Computed values

When SrSnS2 in Cm is calculated with HSE06 with spin–orbit coupling, the S (undoped, τ ∝ 1/DOS, 600 K) is 156 μV K⁻¹ and the S (undoped, τ ∝ 1/DOS, 900 K) is 78 μV K⁻¹.